Computed values

Formula & Symmetry & Method & Result \\
\hline
orthorhombic RbCeAuS$_3$ & Cmcm & r2SCAN+rVV10 shifted to the HSE06 gap & refractive index at 589 nm (along a) 3.65; refractive index at 589 nm (along b) 2.59; refractive index at 589 nm (along c) 3.92 \\
triclinic MgNiW$_2$O$_8$ & P1 & r2SCAN+U shifted to the HSE06 gap & refractive index at 589 nm (at 30° from c) 2.11; refractive index at 589 nm (at 31° from a) 2.17; refractive index at 589 nm (at 29° from b) 2.26 \\
tetragonal BaPuO$_2$N & P4/mmm & r2SCAN shifted to the HSE06 gap & refractive index at 589 nm (across c) 2.30; refractive index at 589 nm (along c) 3.03 \\
TlCdCrF6 & Imma & r2SCAN+U shifted to the HSE06 gap & refractive index at 589 nm (along a) 1.63; refractive index at 589 nm (along b) 1.66; refractive index at 589 nm (along c) 1.66 \\
CsK2AgBr4 & Cmcm & r2SCAN+rVV10 shifted to the HSE06 gap & refractive index at 589 nm (along a) 1.74; refractive index at 589 nm (along b) 1.73; refractive index at 589 nm (along c) 1.72 \\
tetragonal AuAlTe$_2$ & P4$_2$/m & r2SCAN+rVV10 shifted to the HSE06 gap & refractive index at 589 nm (across c) 2.86; refractive index at 589 nm (along c) 2.81 \\
rhombohedral Ba$_6$SnNb$_4$O$_{18}$ & R$\bar{3}$m & r2SCAN shifted to the HSE06 gap & refractive index at 589 nm (across c) 2.17; refractive index at 589 nm (along c) 2.08 \\
Fr2Mn3S4 & Ibam & r2SCAN+rVV10 shifted to the HSE06 gap & refractive index at 589 nm (along a) 2.26; refractive index at 589 nm (along b) 2.26; refractive index at 589 nm (along c) 2.15 \\
hexagonal RaCa$_2$Y$_6$O$_{12}$ & P$\bar{6}$ & r2SCAN shifted to the HSE06 gap & refractive index at 589 nm (across c) 1.95; refractive index at 589 nm (along c) 1.98 \\
monoclinic Fr$_2$VSeS$_2$ & C2/m & r2SCAN+rVV10 shifted to the HSE06 gap & refractive index at 589 nm (along b) 2.04; refractive index at 589 nm (at 4° from a) 2.30; refractive index at 589 nm (nearly perpendicular to the ab plane) 2.50 \\
monoclinic TlPm(SeO$_4$)$_2$ & C2/m & r2SCAN shifted to the HSE06 gap & refractive index at 589 nm (along b) 1.72; refractive index at 589 nm (nearly perpendicular to the bc plane) 1.72; refractive index at 589 nm (at 6° from c) 1.76 \\
RbP7 & Pbcm & r2SCAN+rVV10 shifted to the HSE06 gap & refractive index at 589 nm (along a) 2.78; refractive index at 589 nm (along b) 2.85; refractive index at 589 nm (along c) 3.08 \\
orthorhombic YAuSe$_2$ & Pmn2$_1$ & r2SCAN+rVV10 shifted to the HSE06 gap & refractive index at 589 nm (along a) 3.15; refractive index at 589 nm (along b) 3.66; refractive index at 589 nm (along c) 3.17 \\
orthorhombic Dy$_3$NSe$_3$ & Pnma & r2SCAN shifted to the HSE06 gap & refractive index at 589 nm (along a) 2.90; refractive index at 589 nm (along b) 2.91; refractive index at 589 nm (along c) 2.86 \\
brannerite-type copper(II) metavanadate & C2/m & r2SCAN shifted to the HSE06 gap & refractive index at 589 nm (along b) 2.29; refractive index at 589 nm (nearly perpendicular to the ab plane) 2.36; refractive index at 589 nm (at 4° from a) 2.55 \\
rhombohedral Na$_4$GaCr$_3$O$_8$ & R$\bar{3}$m & r2SCAN+U shifted to the HSE06 gap & refractive index at 589 nm (across c) 1.97; refractive index at 589 nm (along c) 1.83 \\
tetragonal Nb$_4$Rh$_5$As$_5$ & I$\bar{4}$ & r2SCAN shifted to the HSE06 gap & refractive index at 589 nm (across c) 5.31; refractive index at 589 nm (along c) 5.19 \\
trigonal BaInMoF$_6$ & P$\bar{3}$ & r2SCAN+U shifted to the HSE06 gap & refractive index at 589 nm (across c) 1.77; refractive index at 589 nm (along c) 1.98 \\
monoclinic Rb$_2$UO$_2$Cl$_4$ & C2/m & r2SCAN+rVV10 shifted to the HSE06 gap & refractive index at 589 nm (at 41° from c) 1.73; refractive index at 589 nm (at 30° from a) 1.75; refractive index at 589 nm (along b) 1.78 \\
rhombohedral ZnInAsSe & R3m & r2SCAN+rVV10 shifted to the HSE06 gap & refractive index at 589 nm (across c) 3.17; refractive index at 589 nm (along c) 3.16 \\
rhombohedral Na$_4$Ac$_3$NpS$_8$ & R$\bar{3}$m & r2SCAN+rVV10 shifted to the HSE06 gap & refractive index at 589 nm (across c) 2.42; refractive index at 589 nm (along c) 2.16 \\
monoclinic C$_5$H$_8$N$_4$OS & P2$_1$/c & r2SCAN+rVV10 shifted to the HSE06 gap & refractive index at 589 nm (at 39° from c) 1.64; refractive index at 589 nm (along b) 1.85; refractive index at 589 nm (at 40° from a) 1.90 \\
triclinic C$_{24}$H$_{46}$Cl$_2$P$_2$Pt & P$\bar{1}$ & r2SCAN+rVV10 shifted to the HSE06 gap & refractive index at 589 nm (at 43° from c) 1.69; refractive index at 589 nm (at 35° from a) 1.73; refractive index at 589 nm (at 35° from b) 1.77 \\
rhombohedral palladium(IV) oxide & R$\bar{3}$m & r2SCAN+rVV10 shifted to the HSE06 gap & refractive index at 589 nm (across c) 3.39; refractive index at 589 nm (along c) 2.62 \\
NaNiIrO4 & Imma & r2SCAN+U shifted to the HSE06 gap & refractive index at 589 nm (along a) 1.98; refractive index at 589 nm (along b) 2.79; refractive index at 589 nm (along c) 2.20 \\
triclinic C$_{13}$H$_{15}$NO$_5$ & P$\bar{1}$ & r2SCAN+rVV10 shifted to the HSE06 gap & refractive index at 589 nm (at 43° from b) 1.54; refractive index at 589 nm (at 23° from a) 1.84; refractive index at 589 nm (at 29° from c) 2.12 \\
C11H8CdClN3S & P-1 & r2SCAN+rVV10 shifted to the HSE06 gap & refractive index at 589 nm (at 20° from a) 1.72; refractive index at 589 nm (at 18° from c) 1.91; refractive index at 589 nm (at 37° from b) 2.16 \\
tetragonal Bi$_2$MgO$_4$ & P4$_2$/mbc & r2SCAN shifted to the HSE06 gap & refractive index at 589 nm (across c) 2.23; refractive index at 589 nm (along c) 2.20 \\
MnAsO4 & P21/c & r2SCAN+U shifted to the HSE06 gap & refractive index at 589 nm (at 48° from a) 1.98; refractive index at 589 nm (along b) 2.01; refractive index at 589 nm (at 15° from c) 2.07 \\
triclinic C$_{17}$H$_{15}$N$_3$OS & P$\bar{1}$ & r2SCAN+rVV10 shifted to the HSE06 gap & refractive index at 589 nm (at 24° from a) 1.60; refractive index at 589 nm (at 30° from b) 2.01; refractive index at 589 nm (at 31° from c) 2.49 \\
LiHfSbS4 & Imma & r2SCAN shifted to the HSE06 gap & refractive index at 589 nm (along a) 3.95; refractive index at 589 nm (along b) 3.56; refractive index at 589 nm (along c) 3.87 \\
monoclinic Li$_2$Mn(CO$_3$)(SO$_4$) & P2$_1$/m & r2SCAN+U shifted to the HSE06 gap & refractive index at 589 nm (along b) 1.55; refractive index at 589 nm (nearly perpendicular to the bc plane) 1.60; refractive index at 589 nm (at 3° from c) 1.63 \\